First-principles data

| compound | space group | case | method | remark | result |
|---|---|---|---|---|---|
| ordered Hf0.5Zr0.5O2 | Pc, No. 7 | defect pair of a F atom occupying an O lattice site and a Sr atom occupying a Hf lattice site, an ordered alloy | HSE06 hybrid DFT | the host may rearrange around F_O–Sr_Hf(+2) | M_tot (q = +2) 1 μ_B |
| hexagonal La2O3 | P-3m1, No. 164 | defect pair of interstitial H and an O self-interstitial | HSE06 hybrid DFT | the host may rearrange around H_i–O_i(-3); H_i–O_i(-3) may not be converged | M_tot (q = -3) 0 μ_B |
| monoclinic HfO2 | P21/c | Mg on Hf's site next to interstitial Cu | HSE06 hybrid DFT | - | M_tot (q = +2) 1 μ_B; M_tot (q = +1) 0 μ_B; M_tot (q = 0) 1 μ_B; M_tot (q = -1) 0 μ_B; M_tot (q = -3) 0 μ_B |
| AlN | - | defect pair of a S atom occupying a N lattice site and a Zr atom occupying an Al lattice site | HSE06 hybrid DFT | - | M_tot (q = +2) 0 μ_B; M_tot (q = +1) 1 μ_B; M_tot (q = 0) 2 μ_B; M_tot (q = -1) 1 μ_B |
| α-quartz GeO2 | P3121, No. 152 | defect pair of a Si atom occupying a Ge lattice site and a Si atom occupying a Ge lattice site | HSE06 hybrid DFT | - | M_tot (q = 0) 0 μ_B |
| β-Ga2O3 | C2/m | C on O's site next to Cl on O's site | HSE06 hybrid DFT | - | M_tot (q = +1) 0 μ_B; M_tot (q = -1) 0 μ_B |
| 4H-SiC | - | defect pair of a Ga atom occupying a Si lattice site and a Sc atom occupying a Si lattice site | HSE06 hybrid DFT | - | M_tot (q = -1) 1 μ_B; M_tot (q = -2) 0 μ_B |
| InP | - | P on the In site | HSE06 hybrid DFT | - | M_tot (q = +2) 0 μ_B; M_tot (q = +1) 1 μ_B; M_tot (q = 0) 0 μ_B |
| cubic CaF2 | - | defect pair of a La atom occupying a Ca lattice site and a Ca monovacancy | HSE06 hybrid DFT | the host may rearrange around La_Ca–v_Ca(+1) | M_tot (q = +1) 0 μ_B |
| Ge | - | As-vacancy complex | HSE06 hybrid DFT | another spin is within 0.1 eV | M_tot (q = -1) 0 μ_B |